At the DFT-r2SCAN level, Ca2Pt3Si5 (calcium platinum silicide) (space group Ibam, #72) shows a ρλ along the worst axis of 28.2 ×10⁻¹⁶ Ω m².
At the DFT-r2SCAN level, PbSc3Te6 (lead scandium telluride) (space group C2/m, #12) shows a mean atomic volume of 33.6 Å³ per atom.
At the r2SCAN+U level, Al3TiO6 (aluminum titanium oxide) (space group P1, #1) shows a shear modulus of 126 GPa and an elastic modulus (E) of 321 GPa.
According to HSE06 with spin–orbit coupling, p-type carriers in P2Te2O9 (space group Cc, #9) has a largest ratio of power factor to scattering time at 300 K of 8.8 ×10¹⁰ W/(m K² s), a largest ratio of power factor to scattering time at 600 K of 11 ×10¹⁰ W/(m K² s) and a largest ratio of power factor to scattering time at 900 K of 11 ×10¹⁰ W/(m K² s).
According to DFT-r2SCAN, the La-Pd-Ga compound La2Pd4Ga5 (space group Fmmm, #69) has an optical absorption per unit volume of a small spherical particle in water between 400 and 700 nm of 20 μm²/μm³ and an optical absorption per unit volume of a small spherical particle in water between 700 and 1350 nm of 6.1 μm²/μm³.
At the r2SCAN+rVV10 with HSE06 band edges level, R-3m LiCoO2(0001) on Fm-3m HoN(100) (remark: 4f levels left out) shows a VBM of LiCoO2 relative to HoN of -1.86 eV and a CBM of LiCoO2 relative to HoN of 1.57 eV.
At the r2SCAN+rVV10 level, NiB(010) [Cmcm] grown on CaNb2O4(100) [Pbcm] (remark: this method failed a lab check: work of separation) shows a W_sep of 1.65 J/m².
At the DFT-r2SCAN level, BaZn2Sn2O7 (barium zinc tin oxide) (space group I4/mmm, #139) shows a shortest Sn–O distance of 2.02 angstrom, a shortest Zn–O distance of 2.09 angstrom and a shortest Ba–O distance of 2.94 angstrom.
At the r2SCAN with spin–orbit coupling level, KCaPSe4 (space group P21/m, #11) shows a valence-band spin-splitting energy of 0.00 meV, a valence-band spin-splitting constant of 0.00 eV Å, a conduction-electron spin splitting of 0.00 meV and a spin-splitting coefficient α for conduction electrons of 0.00 eV Å.
According to DFT-r2SCAN, Sn3PS4F3 (space group R3, #146) has an elastic tensor component C11 of 12.2 GPa, an elastic tensor component C12 of 6.7 GPa, an elastic tensor component C13 of 6.3 GPa, an elastic tensor component C33 of 37.3 GPa, an elastic tensor component C44 of 8.6 GPa and an elastic tensor component C14 of -0.9 GPa.
According to HSE06 with spin–orbit coupling, In3AsTeSe2 (space group Cm, #8) has an undoped Seebeck coefficient along the best-conducting direction at 600 K of -331 μV K⁻¹, an undoped Seebeck coefficient along the best-conducting direction at 900 K of -242 μV K⁻¹, a Seebeck coefficient S of the undoped material at 600 K along the axis of second-highest conductivity of -802 μV K⁻¹, a Seebeck coefficient S of the undoped material at 900 K along the axis of second-highest conductivity of -569 μV K⁻¹, an intrinsic Seebeck coefficient along the least conductive principal axis at 600 K of -929 μV K⁻¹ and an intrinsic Seebeck coefficient along the least conductive principal axis at 900 K of -631 μV K⁻¹.
At the DFT-r2SCAN level, Ta4BS5 (space group C2/m) shows an imaginary part of the dielectric constant due to interband transitions at 0.5 eV of 8.9, an imaginary part of the dielectric constant due to interband transitions at 0.75 eV of 3.6, an imaginary part of the dielectric constant due to interband transitions at 1 eV of 2.5, an imaginary part of the dielectric constant due to interband transitions at 1.25 eV of 3.4, an imaginary part of the dielectric constant due to interband transitions at 1.5 eV of 7.7 and an imaginary part of the dielectric constant due to interband transitions at 2 eV of 14.
According to r2SCAN+rVV10, GaAs(110) [F-43m] grown on ScPdSb(110) [F-43m] has a W_sep of 1.20 J/m², a shortest film–substrate distance of 2.51 angstrom and an interfacial dipole of 0.342 eV.
According to DFT-r2SCAN, the Dy-Pt-Ga compound DyPtGa (space group Pnma, #62) has a TCR at 300 K of 0.35 % per K, a volume resistivity at 77 K of 7.3 uOhm cm, a ρ_wire (8 nm, 300 K, best of three axes) of 39 uOhm cm, a current-weighted electron mean free path at 300 K of 4.8 nm, a transport relaxation time τ_tr (Drude model, 300 K) of 7.9 fs and a carrier thermal conductivity at 300 K according to the Wiedemann–Franz law of 21 W/m·K.
According to DFT-r2SCAN, the Sc-Ti compound Sc8Ti (space group I4/mmm, #139) has an EFG V_zz (Ti) of -1.03 ×10²¹ V/m², an EFG asymmetry parameter η at the Ti site of 0.00, an absolute value of eQV_zz/h at the titanium nucleus of 6.14 MHz and a Ti NQR frequency ν_NQR (highest line) of 1.31 MHz.
At the r2SCAN+U level, KBaUO4 (potassium barium uranium oxide) (space group I4mm, #107) shows a formation energy from the elements of -3.15 eV/atom.